Calculated properties

La5Ge2Bi2 (#64) by r2SCAN+rVV10 => mean net atomic charge of La from Bader analysis 1.37 e, mean net atomic charge of Ge from Bader analysis -1.82 e, mean net atomic charge of Bi from Bader analysis -1.61 e
Rb8Fe2O7 (#14) by r2SCAN+U => mean net atomic charge of Rb from Bader analysis 0.80 e, mean net atomic charge of Fe from Bader analysis 1.68 e, mean net atomic charge of O from Bader analysis -1.40 e
Sc3Pt4Al (#123) by r²SCAN => mean net atomic charge of Sc from Bader analysis 1.68 e, mean net atomic charge of Pt from Bader analysis -1.76 e, mean net atomic charge of Al from Bader analysis 2.00 e
Cd3In4Cl10 (I4/mmm) by r2SCAN+rVV10 => mean net atomic charge of Cd from Bader analysis 1.23 e, mean net atomic charge of In from Bader analysis 0.84 e, mean net atomic charge of Cl from Bader analysis -0.71 e
ZnInGa6 (#123) by r²SCAN => mean net atomic charge of Zn from Bader analysis 0.08 e, mean net atomic charge of In from Bader analysis 0.21 e, mean net atomic charge of Ga from Bader analysis -0.05 e
Sr2Pd2Sb (C2/c) by r2SCAN+rVV10 => mean net atomic charge of Sr from Bader analysis 1.34 e, mean net atomic charge of Pd from Bader analysis -0.94 e, mean net atomic charge of Sb from Bader analysis -0.79 e
Li2HgGa2Cl6 (#2) by r2SCAN+rVV10 => mean net atomic charge of Li from Bader analysis 0.91 e, mean net atomic charge of Hg from Bader analysis -0.01 e, mean net atomic charge of Ga from Bader analysis 1.16 e, mean net atomic charge of Cl from Bader analysis -0.69 e
MgIr2Zn6 (#166) by r²SCAN => mean net atomic charge of Mg from Bader analysis 1.59 e, mean net atomic charge of Ir from Bader analysis -1.18 e, mean net atomic charge of Zn from Bader analysis 0.13 e
LiClO2 (#138) by r2SCAN+rVV10 => mean net atomic charge of Li from Bader analysis 0.90 e, mean net atomic charge of Cl from Bader analysis 0.99 e, mean net atomic charge of O from Bader analysis -0.94 e
rhombohedral B4C (R-3m) by r²SCAN => mean net atomic charge of B from Bader analysis 0.22 e, mean net atomic charge of C from Bader analysis -0.88 e
Cd2PtI8 (#12) by r2SCAN+rVV10 => mean net atomic charge of Cd from Bader analysis 0.82 e, mean net atomic charge of Pt from Bader analysis 0.10 e, mean net atomic charge of I from Bader analysis -0.22 e
Ba2Pt7In12 (P-6) by r²SCAN => mean net atomic charge of Ba from Bader analysis 1.29 e, mean net atomic charge of Pt from Bader analysis -1.31 e, mean net atomic charge of In from Bader analysis 0.55 e
Y3IrGa3Si2 (#189) by r²SCAN => mean net atomic charge of Y from Bader analysis 1.61 e, mean net atomic charge of Ir from Bader analysis -1.75 e, mean net atomic charge of Ga from Bader analysis 0.01 e, mean net atomic charge of Si from Bader analysis -1.57 e
KTl2MgF5 (Immm) by r²SCAN => mean net atomic charge of K from Bader analysis 0.90 e, mean net atomic charge of Tl from Bader analysis 0.83 e, mean net atomic charge of Mg from Bader analysis 1.78 e, mean net atomic charge of F from Bader analysis -0.87 e
Zn3GeTe2F6 (#5) by r²SCAN => mean net atomic charge of Zn from Bader analysis 0.91 e, mean net atomic charge of Ge from Bader analysis 2.80 e, mean net atomic charge of Te from Bader analysis -0.48 e, mean net atomic charge of F from Bader analysis -0.76 e
PdCuAl3 (#36) by r²SCAN => mean net atomic charge of Pd from Bader analysis -2.67 e, mean net atomic charge of Cu from Bader analysis -1.27 e, mean net atomic charge of Al from Bader analysis 1.31 e
La2MnNi9 (#65) by r²SCAN => mean net atomic charge of La from Bader analysis 1.42 e, mean net atomic charge of Mn from Bader analysis 0.42 e, mean net atomic charge of Ni from Bader analysis -0.36 e
TaNb (Pm-3m) by r²SCAN => mean net atomic charge of Ta from Bader analysis -0.10 e, mean net atomic charge of Nb from Bader analysis 0.10 e
C5H4O4N2 (#4) by r2SCAN+rVV10 => mean net atomic charge of C from Bader analysis 0.42 e, mean net atomic charge of H from Bader analysis 0.27 e, mean net atomic charge of O from Bader analysis -0.72 e, mean net atomic charge of N from Bader analysis -0.17 e
Hf2PtAl3 (#166) by r²SCAN => mean net atomic charge of Hf from Bader analysis 1.19 e, mean net atomic charge of Pt from Bader analysis -3.75 e, mean net atomic charge of Al from Bader analysis 0.46 e
Sc2SnP (#166) by r²SCAN => mean net atomic charge of Sc from Bader analysis 1.57 e, mean net atomic charge of Sn from Bader analysis -1.24 e, mean net atomic charge of P from Bader analysis -1.91 e
CaNi4Sb12 (#204) by r²SCAN => mean net atomic charge of Ca from Bader analysis 1.40 e, mean net atomic charge of Ni from Bader analysis -0.24 e, mean net atomic charge of Sb from Bader analysis -0.04 e
NiSn2 (#64) by r²SCAN => mean net atomic charge of Ni from Bader analysis -0.42 e, mean net atomic charge of Sn from Bader analysis 0.21 e
Hf3NiAl2N (#227) by r²SCAN => mean net atomic charge of Hf from Bader analysis 1.34 e, mean net atomic charge of Ni from Bader analysis -2.65 e, mean net atomic charge of Al from Bader analysis 0.31 e, mean net atomic charge of N from Bader analysis -1.98 e